Calculated properties

BaSc2(P2O7)2 (P-1), at 300 K by r2SCAN => phonon thermal conductivity (κph) 2.4 W/mK, kL (no isotope scattering) 2.4 W/mK, polycrystalline lattice thermal conductivity (100 nm grain size) 2.0 W/mK, phonon thermal diffusivity 1.3 mm²/s, constant-volume heat capacity 1.86 MJ/(m³ K), mode-heat-capacity-weighted average anharmonic linewidth as a percentage of frequency 2.0
γ-Sr2GeSe4, at T = 300 K by r²SCAN+rVV10 => phonon thermal conductivity (κph) 0.61 W/mK, kL (no isotope scattering) 0.62 W/mK, polycrystalline lattice thermal conductivity (100 nm grain size) 0.54 W/mK, phonon thermal diffusivity 0.44 mm²/s, constant-volume heat capacity 1.38 MJ/(m³ K), mode-heat-capacity-weighted average anharmonic linewidth as a percentage of frequency 3.6
MgMnMo2N4 (P2/c), at T = 300 K by r2SCAN => phonon thermal conductivity (κph) 27 W/mK, kL (no isotope scattering) 30 W/mK, polycrystalline lattice thermal conductivity (100 nm grain size) 19 W/mK, phonon thermal diffusivity 9.0 mm²/s, constant-volume heat capacity 2.97 MJ/(m³ K), mode-heat-capacity-weighted average anharmonic linewidth as a percentage of frequency 0.56
SrMgB2O5 (P21/c), at T = 300 K by r2SCAN => phonon thermal conductivity (κph) 2.3 W/mK, kL (no isotope scattering) 2.4 W/mK, polycrystalline lattice thermal conductivity (100 nm grain size) 1.9 W/mK, phonon thermal diffusivity 0.99 mm²/s, constant-volume heat capacity 2.32 MJ/(m³ K), mode-heat-capacity-weighted average anharmonic linewidth as a percentage of frequency 2.5
GaAl2N3 (Cm), at 600 K by r2SCAN => phonon thermal conductivity (κph) 51 W/mK, kL (no isotope scattering) 52 W/mK, polycrystalline lattice thermal conductivity (100 nm grain size) 21 W/mK, phonon thermal diffusivity 15 mm²/s, constant-volume heat capacity 3.39 MJ/(m³ K), mode-heat-capacity-weighted average anharmonic linewidth as a percentage of frequency 0.65
Mn4Nb2O9 (P-3c1), at T = 300 K by r²SCAN+U => phonon thermal conductivity (κph) 4.1 W/mK, kL (no isotope scattering) 4.1 W/mK, polycrystalline lattice thermal conductivity (100 nm grain size) 3.1 W/mK, phonon thermal diffusivity 1.5 mm²/s, constant-volume heat capacity 2.81 MJ/(m³ K), mode-heat-capacity-weighted average anharmonic linewidth as a percentage of frequency 3.4
Sr5Ga2N4 (Cmce), at T = 600 K by r2SCAN => phonon thermal conductivity (κph) 1.3 W/mK, kL (no isotope scattering) 1.3 W/mK, polycrystalline lattice thermal conductivity (100 nm grain size) 1.1 W/mK, phonon thermal diffusivity 0.69 mm²/s, constant-volume heat capacity 1.91 MJ/(m³ K), mode-heat-capacity-weighted average anharmonic linewidth as a percentage of frequency 5.2
Ba2GaNbO6 (Fm-3m), at T = 600 K by r2SCAN => phonon thermal conductivity (κph) 3.8 W/mK, kL (no isotope scattering) 3.8 W/mK, polycrystalline lattice thermal conductivity (100 nm grain size) 3.1 W/mK, phonon thermal diffusivity 1.3 mm²/s, constant-volume heat capacity 2.98 MJ/(m³ K), mode-heat-capacity-weighted average anharmonic linewidth as a percentage of frequency 5.8